Simulation summary

Crystal; Symmetry; System; Theory; Remark; Result
tetragonal NdZnAsO(101) surface; No. 129; top layer Nd, then ZnO, from the bulk band edges; HSE06 hybrid DFT; 4f levels left out; surface electron affinity 1.50 eV
tetragonal La₃AgIn₂; No. 123; -; r2SCAN meta-GGA; -; "shear modulus 22.0 GPa; Young's modulus 57.6 GPa; Poisson ratio 0.31; density 6.99 g/cm³; hydrostatic bulk modulus 50.3 GPa; universal anisotropy index 1.2"
ReN2H; R3m; -; r²SCAN+rVV10; -; net magnetic moment 0.00 μB per atom
Pm-3m Ti3AlC(100) on P63/mmc Os(10-10); -; -; r²SCAN+rVV10; -; "work of separation 5.47 J/m²; shortest distance across 2.00 Å; contact potential -0.810 eV"
rhombohedral U₂PS; No. 166; -; r2SCAN meta-GGA; -; states at the Fermi level 0.64 per eV per atom
orthorhombic Na₂CoGeO₄; No. 31; -; r²SCAN+U; -; "bulk over shear modulus 4.97; longitudinal sound speed 5.18 km/s; transverse sound speed 2.06 km/s; mean sound speed 2.34 km/s; Debye temperature 294 K; minimum lattice thermal conductivity 0.92 W/(m K)"
α-CaF₂; -; fluorine-site vacancy complexed with an oxygen-on-fluorine substitution (VF–OF); HSE06 hybrid DFT; "the host may rearrange around O_F–v_F(+2); shallow levels aren't counted"; highest stable charge 2 e
tetragonal Sc₂Co; No. 140; -; r²SCAN+rVV10; -; "largest atomic moment 0.83 μB; magnetisation 0.00 T; size of the spin polarisation at Fermi level 0.00 %"
triclinic C₂₄H₃₀Cl₂N₂O₆; No. 2; -; r²SCAN+rVV10; -; "mean Bader basin volume (C) 8.7 Å³; mean Bader basin volume (H) 5.6 Å³; mean Bader basin volume (O) 17.2 Å³; mean Bader basin volume (N) 16.6 Å³; mean Bader basin volume (Cl) 31.5 Å³"
RhPd3Si2; Pmc21; -; r2SCAN meta-GGA; -; "colour CIELAB (L*) 76; colour CIELAB (a*) -1; colour CIELAB (b*) 3; colour CIELAB (C*) 3"
tetragonal Sc₂V₃Si₄; No. 92; -; r2SCAN meta-GGA; -; hydrostatic bulk modulus 145 GPa
RbAuI2Br6; P-1; -; r²SCAN+rVV10; -; volume 36.9 Å³ per atom